Calculations on amorphous Zn40Sn39Mg21 oxide with r2SCAN (remark: a learned potential made the glass) yield a static dielectric constant ε_0 of 13.249. Calculations on the Au_Cu defect in Cu3PSe2S2 in Pmn21 with the study of a defect (r²SCAN, against HSE06's band edges) yield an E_form (mid-gap Fermi level, growth conditions favoring the defect) of 0.69 eV and a defect formation energy E_f (most stable site, E_F at mid-gap, growth conditions favoring the defect) of 0.69 eV. Calculations on IrRhNbTa in I-4m2 with r2SCAN yield a per-atom electron population of the occupied Ir(5d) states of 7.9 and a band center ε_5d − E_F of occupied Ir states of -3.37 eV. With r2SCAN, we obtain for cubic potassium cadmium fluoride a B/G ratio of 2.74, a compressional wave velocity of 4.88 km/s, a transverse sound velocity of 2.42 km/s, an average elastic wave velocity v_m of 2.71 km/s, a T_D of 315 K and a glass limit of κ_lat of 0.82 W/mK.